formula & space group & system & functional & remark & result \\
\hline
ZrSiTe in bilayer form & - & - & r2SCAN+rVV10 & this method failed a lab check: work of separation & work of adhesion 0.456 J/m² \\
BaMg2Bi2 & P-3m1 & (01-11) surface & r2SCAN meta-GGA & - & surface ionisation energy 3.81 eV \\
Lu6WO12 & R-3 & - & r2SCAN meta-GGA & - & Lu RMS displacement per axis at 0 K 0.030 Å; W RMS displacement per axis at 0 K 0.026 Å; O RMS displacement per axis at 0 K 0.054 Å \\
Sr7Hf(BO3)6 & R-3 & vacancy on the Hf sublattice & r2SCAN with HSE06 band edges & further charges may be stable & ZPL of the conduction-band-to-defect transition (initial charge state -3) 3.19 eV; E_rel (e⁻ capture at q = -3) 1.50 eV; average vibrational quantum for electron capture by a centre of charge -3 76 meV; classical barrier for nonradiative electron capture in the -3 charge state 0.48 eV; luminescence peak if a centre of charge -3 captures an electron radiatively 1.69 eV; luminescence band width at 300 K for capture of an electron by the defect with charge -3 0.84 eV \\
LaTiBN & P4/nmm & - & r2SCAN+rVV10 & - & density of states within about 0.2 eV of the Fermi energy 0.481 states/eV per atom; spin polarisation near the Fermi level -23.19 %; maximum site-projected spin moment 1.036 μ_B \\
Sm4N2S3 & C2/m & at 300 K & r2SCAN meta-GGA & - & frequency at 50% cumulative lattice thermal conductivity for 100 nm grains 72 cm⁻¹; frequency at 90% cumulative lattice thermal conductivity for 100 nm grains 154 cm⁻¹ \\
Cd2ZnSe3 & Imm2 & - & r2SCAN meta-GGA & - & clamped-ion dielectric constant ε∞ for polaron modeling 6.55; zero-frequency permittivity ε(0) used in polaron modelling 10.0 \\
Zr3TaN4 & Pm-3m & - & r2SCAN meta-GGA & - & formation energy per atom -1.68 eV atom⁻¹ \\
Cs2La2CeO6 & C2/m & - & r2SCAN meta-GGA & - & magnitude of e²qQ/h at the La site 123 MHz; La NQR frequency ν_NQR (highest line) 26.3 MHz; EFG tensor eigenvalue Vzz for Ce 25.4 ×10²¹ V/m²; quadrupole asymmetry parameter for cerium 0.06 \\
CrB on 4H-SiC(000-1) & - & - & r2SCAN with HSE06 band edges & this method failed its lab check & electron Schottky barrier 1.01 eV; hole Schottky barrier 2.13 eV \\
LiCu2PSe4 & I-42m & - & HSE06 hybrid DFT & - & calculated direct band gap 1.92 eV; calculated electronic band gap Eg with SOC included 1.85 eV \\
A-site-ordered perovskite HoCu3Fe4O12 & Im-3 & 300 K & r2SCAN+U & - & lattice contribution to thermal conductivity in the isotopically pure limit 2.4 W m-1 K-1; volumetric specific heat at constant volume 3.18 MJ/(m³ K); heat-capacity-weighted anharmonic linewidth-to-frequency ratio in percent 4.2; cubic force at classical thermal amplitudes (% of harmonic) 14 \\
AgAuTe2Se2 & P2/c & - & r2SCAN+rVV10 & metallic, and in good metals electrons carry most of the heat & K/μ 2.11; compressional wave velocity 2.92 km/s; sound velocity vT (shear mode) 1.57 km/s; Debye sound velocity vD 1.75 km/s; TD 177 K; theoretical minimum κL 0.39 W m-1 K-1 \\
CaSnF6 (01-12) [R-3] with a SrBiO3 (011) [P2_1/c] overlayer & - & - & r2SCAN+rVV10 with HSE06 band edges & - & Ev(film) - Ev(substrate) 6.00 eV; Ec(film) - Ec(substrate) -0.880 eV \\
YIrSi3 & I4mm & - & PBEsol + spin-orbit coupling & - & ωp (E ∥ a) 3.9 eV; plasma energy along the c axis 3.9 eV \\
RbHg3F9 & P6/mmm & - & r2SCAN meta-GGA & - & worst-axis ρ0λ 35.0 ×10⁻¹⁶ Ω m² \\
Co(O2)F2 & P2/c & - & r2SCAN+U+rVV10 & - & average Bader charge of Co 1.54 e; average Bader charge of O 0.00 e; average Bader charge of F -0.77 e \\
film of RuAl (110) on YF3 (010) (β-YF3 structure) & - & - & r2SCAN+rVV10 with HSE06 band edges & - & electron Schottky barrier 3.64 eV \\
NbW & Pmm2 & - & PET-OMAD-S (machine-learned potential) & - & formation energy per atom 0.09 eV atom⁻¹ \\
ScGeSe & P4/nmm & - & r2SCAN meta-GGA & - & maximum phonon energy 32 meV \\
PtCuSn2 & P-3m1 & - & r2SCAN meta-GGA & - & NN Pt–Cu separation 2.63 Å; NN Cu–Sn separation 2.72 Å \\
Ho2InGe2 & P4/mbm & - & r2SCAN meta-GGA & - & elastic modulus c11 102 GPa; elastic modulus c12 56.0 GPa; elastic modulus c13 56.2 GPa; elastic modulus c33 143 GPa; elastic modulus c44 53.4 GPa; elastic modulus c66 18.0 GPa \\
ordered ScTe0.5S0.5 & R3m & - & r2SCAN meta-GGA & - & calculated electronic band gap Eg with SOC included 0.00 eV \\
Hf3AlN (010) [Cmcm]/Li2Te (110) [Fm-3m] & - & - & r2SCAN+rVV10 & - & minimum distance across the interface d_min 2.97 Å; dipole potential step across the interface 0.77 eV \\